We ran r2SCAN on LiCrS₂ in P-3m1 (at 300 K) and found that its phonon thermal conductivity along the a axis is 14 W/(m·K), its b-direction phonon thermal conductivity k_ph is 14 W/(m·K) and its κ_ph ∥ c is 2.7 W/(m·K).

We ran rVV10 on chalcopyrite copper gallium ditelluride and found that its a-axis length is 6.132 angstrom and its lattice parameter c is 12.254 angstrom. In the lab, it shows a = 6.013, c = 11.92 Å (chalcopyrite).

When inverse perovskite Ba₃GeO(010) surface in Pnma (half a layer of Ba termination above O, from the bulk band edges) is calculated with HSE06, the VBM depth below vacuum is 1.73 eV.

We ran r2SCAN+U on CuMgF₄ in I4/mcm and found that its first-neighbor distance r(Cu–F) is 1.90 angstrom and its first-neighbor distance r(Mg–F) is 2.15 angstrom.

When La4AuGe3 in Pmm2 is calculated with r2SCAN, the worst-axis ρ_0λ is 70.7 ×10⁻¹⁶ Ω m² and the current spin polarization is 6 %.

When copper(I) dicyanamide in Pnma is calculated with r2SCAN, the longest Cu bond length in the first coordination shell is 1.814 angstrom.

We ran N12-SX on the (010) surface of Al2AsSb in Amm2 (8.1 Å film) and found that its calculated energy band gap is 0.00 eV.

When Ti6GaSi in P-6m2 is calculated with r2SCAN, the mean density of states in a window of roughly ±0.2 eV centred on E_F is 0.630 states/eV per atom.

We ran r2SCAN+rVV10 and r2SCAN on YPSe₂S₂ in P-1 and found that its Frohlich constant for electrons is 1.31, its stabilisation energy of the electron polaron is 38 meV, its electron-polaron mass m_pol is 1.1 m0 and its mean longitudinal optical phonon energy is 28 meV.

When MoFe₂B₄ in Immm is calculated with r2SCAN, the average volume of molybdenum atoms by Bader partitioning is 11.0 Å^3, the average volume of iron atoms by Bader partitioning is 9.1 Å^3 and the average volume of boron atoms by Bader partitioning is 7.3 Å^3.

When antimony(III) oxide fluoride in Pna2₁ is calculated with rVV10, the wavenumber of the lowest-lying optical phonon at the Brillouin zone centre (negative if imaginary) is 49.11 cm⁻¹.

We ran r2SCAN+rVV10 on Si9C7 in P3m1 (on the lattice of Ge9C7) (remark: doubtful: a control may not isolate what it is meant to, or may not be quite as described) and found that its mean nearest-neighbour distance is 1.914 angstrom and its first-shell ⟨d⟩ at the Si site is 2.391 angstrom.

When Pm-3m TbZn(110) on Pm-3n V3Sb(110) is calculated with r2SCAN+rVV10, the work of separation W_sep is 3.47 J/m2, the minimum interfacial distance is 2.55 angstrom and the ΔΦ (TbZn relative to V₃Sb) is -0.11 eV.

When Ce3Pt5Si in Imma is calculated with r2SCAN, the electronic DOS at the Fermi energy is 1.07 per eV per atom.

When Ca3Mg4Si4 in Immm is calculated with r2SCAN, the worst-axis ρ_0λ is 301 ×10⁻¹⁶ Ω m².

We ran r2SCAN on Ti₃Al₂O in P4₁32 and found that its median phonon energy weighted by contribution to the resistivity at 77 K is 24 meV.

When YCuGa₂ in R-3m is calculated with r2SCAN, the E_form is -0.55 eV atom⁻¹.

When CrFeCo₂ in C2/m is calculated with MEAM (force field), the mean atomic volume is 11.4 Å3/atom.

We ran r2SCAN+rVV10 on Cu₂MgSnTe₄ in Pmn2₁ and found that its calculated SOC-corrected minimum direct gap is 0.34 eV.

When BaZn(CN2)2 in Pbca is calculated with HSE06, the optical dielectric constant is 3.29, the real part of the refractive index is 1.81, the optical birefringence is 0.161, the reflectance in the transparent region below the gap is 0.084 and the electronic polarizability α_e is 12.6 Å³ per formula unit.

We ran PET-OMat-S (machine-learned potential) on Mo2RhCo in I4/mmm and found that its Hill-averaged shear modulus G_H is 106.7 GPa, its Hill-averaged Young's modulus is 279.1 GPa, its elastic modulus C11 is 309.7 GPa, its elastic modulus C12 is 230.0 GPa, its elastic modulus C13 is 181.3 GPa and its elastic modulus C33 is 379.4 GPa.

We ran r2SCAN on CdN₆ in C2 and found that its E_form is 0.47 eV atom⁻¹. In experiments on CdN6 (Pbca), the formation enthalpy is 108 kcal/mol (298 K).

We ran r2SCAN on KRh₂P₂(001) surface in I4/mmm (half a layer of K termination above P) and found that its vertical relaxation of surface potassium (negative towards the centre of the slab) is -0.34 angstrom.

We ran r2SCAN+rVV10 on C₁₀H₁₀O₂S₂ in P2₁ and found that its electron effective mass m_n* (density of states) is 6.7 m0, its CB effective density of states at 300 K is 4.3e+20 per cm³, its energy separation to the next conduction band is 0.01 eV, its effective mass of a hole (m*_h) is 3.3 m0, its m*_DOS,h is 4.2 m0 and its effective DOS N_v (T = 300 K) is 2.2e+20 per cm³.